compound; symmetry; functional; spin contribution to the total magnetic moment with SOC [μB per formula unit]
Ni17Th2; P6_3/mmc, hexagonal; r2SCAN meta-GGA; 7.25
Ti4AuAlC2; P-6m2; r2SCAN meta-GGA; 0.39
Pu2SrK3O9; Cm, monoclinic; r2SCAN meta-GGA; 0.90
Co2LaSb2; P4/nmm, tetragonal; r2SCAN meta-GGA; 0.94
Cr3W2Si; R-3m, rhombohedral; r2SCAN meta-GGA; 0.11
Pd6Ti5Hf; Cmmm, orthorhombic; r2SCAN meta-GGA; 0.25
W3O8; Cmmm; r2SCAN+U; 1.94
Sr2IrPd3As4; P-4m2; r2SCAN meta-GGA; 0.00
La6Co13Sn; I4/mcm; r2SCAN meta-GGA; 20.81
Sn2RhSc8; Immm, orthorhombic; r2SCAN meta-GGA; 5.18
Bi3Zr5; P6_3/mcm, hexagonal; r2SCAN meta-GGA; 1.09
Al2Am2SiO7; P21; r2SCAN meta-GGA; 13.71
SnGaY4O; Cmcm, orthorhombic; r2SCAN meta-GGA; 0.74
La7Pt2Te2; Imm2; r2SCAN meta-GGA; 0.22
Hf2LaBa3O9; P-3m1, trigonal; r2SCAN meta-GGA; 0.93
Tl4Ac3Li2; C2/m, monoclinic; r2SCAN meta-GGA; 0.69
Pu2RbO7; Imma, orthorhombic; r2SCAN meta-GGA; 2.70
Bi12O16F5; P-1, triclinic; r2SCAN meta-GGA; 1.00
Tl2ZnV3F12; C2/m; r2SCAN+U; 7.00
Yb2Na4GeP4; Cc, monoclinic; r2SCAN meta-GGA; 0.01
Ca2Sr3Sb3; P6_3/mcm, hexagonal; r2SCAN+rVV10; 0.98
Y3SbS; Pnma, orthorhombic; r2SCAN+rVV10; 0.46
SnGa2Sc5; I4/mcm, tetragonal; r2SCAN meta-GGA; 0.78
PtCa6Ba2; Fm-3m, cubic; r2SCAN meta-GGA; 0.27